- YPdPt2Si2 [P-3m1]: r2SCAN meta-GGA unit cell volume (6 atoms) 101.4 Å³, volume per atom 16.90 Å³
- F₄InMn [P4̄3m, cubic]: MACE-MPA-0 (machine-learned potential) (remark: not the ground state) volume of the unit cell 114.3 Å³, number of formula units Z 1
- CaCdF₄ [Cmmm, orthorhombic]: GGA-PBE cell volume V (Z = 2) 195.4 Å³
- Ac₂Se₂Te [P3̄m1, trigonal]: r2SCAN meta-GGA conventional cell volume (5 atoms) 180.6 Å³, volume per atom 36.13 Å³
- F₁₈Na₃Sr₂Th₃ [I4̄3m, cubic]: r2SCAN meta-GGA unit-cell volume 1514 Å³, number of formula units Z 4
- Ge₇S₃Se₄ [R3m, rhombohedral]: GGA-PBEsol volume of the conventional unit cell (hexagonal axes, 42 atoms) 872.6 Å³
- Pb₅SSe₄ [R3m, rhombohedral]: r2SCAN meta-GGA unit cell volume (hexagonal axes) 1120 Å³, number of formula units Z 3
- LiYB4 [Cmmm]: GGA-PBE conventional cell volume (24 atoms) 243.8 Å³, volume per atom 10.16 Å³